| Crystal | Space group | Method | Real relative permittivity (n² − k²) at 633 nm | Im(ε) at 633 nm |
|---|---|---|---|---|
| ordered Hf₀.₅Ti₂.₅Zn₂ | P4/mmm | r2SCAN | -2.5 | 22 |